## La4Pd12Sn (Im-3m)
r²SCAN results
La-site Vzz: -3.08 ×10²¹ V/m²
asymmetry parameter of the electric field gradient at La: 0.00
magnitude of e²qQ/h at the La site: 15.3 MHz
La NQR frequency ν_NQR (highest line): 3.29 MHz
Sn-site Vzz: 0.00 ×10²¹ V/m²

## CaIrAl2 (Cmcm)
r²SCAN results
total magnetic moment per atom: 0.0 μB/atom